Computed values

BeB9O13(OH)3 [P1] was studied in r2SCAN meta-GGA, where its Debye mean of the sound speeds equals 7.48 km/s, its highest sound speed in any direction equals 12.07 km/s, its lowest sound speed in any direction equals 5.96 km/s, its acoustic impedance of a polycrystal equals 31.5 MRayl and its least lattice thermal conductivity at 300 K by Cahill's model equals 1.96 W/(m K).